Computed values

When Co2Cs3O5 (C2/m, no. 12) is calculated with r²SCAN+U, the volume of the conventional unit cell (Z = 4) is 830.0 Å³.
We ran Stillinger-Weber (force field) on ZnHgSe2 (Ima2, no. 46) and found that its volume of the conventional unit cell is 809.1 Å³, its number of atoms in the cell is 32 and its volume per atom is 25.28 Å³.
We ran PET-OMat-S (machine-learned potential) on Ce4Pt3GeIn2 (Amm2, no. 38) and found that its conventional cell volume is 471.7 Å³ and its number of atoms in the cell is 20.
We ran DFT (PBE) on FeMnNa2H6 (R3m, no. 160) and found that its cell volume (hexagonal axes, 30 atoms) is 296.7 Å³.
We ran r2SCAN meta-GGA on La5Ir3In2 (I213) and found that its conventional cell volume is 1064 Å³ and its number of atoms in the cell is 40.
We ran revTPSS on Mn2V (I4/mmm, no. 139) and found that its unit cell volume is 66.28 Å³ and its number of atoms in the cell is 6.
When NbO (P-6m2) is calculated with OFR2, the unit cell volume (Z = 1) is 22.01 Å³.
We ran r²SCAN+rVV10 on Ti3CrSe8 (R-3m, no. 166) and found that its cell volume (hexagonal axes, Z = 3) is 799.6 Å³.
When GeGa2Te4 (I-4m2, no. 119) is calculated with PET-OMat-S (machine-learned potential), the unit cell volume is 399.4 Å³, the number of atoms in the cell is 14 and the volume per atom is 28.53 Å³.
We ran optB86b-vdW on antimonselite (Sb2Se3) and found that its unit cell volume is 549.4 Å³ and its number of formula units Z is 4.
When Ga3Rh4La2Ca (P-4m2, no. 115) is calculated with r2SCAN meta-GGA, the unit cell volume is 199.9 Å³, the number of formula units Z is 1 and the volume per atom is 19.99 Å³.
When In4PAsSb2 (Cm, no. 8) is calculated with r2SCAN meta-GGA, the cell volume is 497.0 Å³ and the number of atoms in the cell is 16.
We ran r2SCAN meta-GGA on Ta2ZnO6 (Imm2, no. 44) and found that its unit cell volume is 216.9 Å³, its number of atoms in the cell is 18 and its volume per atom is 12.05 Å³.
We ran BEEF-vdW on In2YKCl6 (R3, no. 146) and found that its conventional cell volume (hexagonal axes) is 1046 Å³, its number of atoms in the cell is 30 and its volume per atom is 34.87 Å³.
When Hg2Te2SeS3 (Cm, no. 8) is calculated with r²SCAN+D3(BJ), the unit cell volume (16 atoms) is 408.6 Å³.
When Sn2ZrHfS8 (C2/m, no. 12) is calculated with PET-OMAD-S (machine-learned potential), the volume of the unit cell is 547.1 Å³ and the number of formula units Z is 2.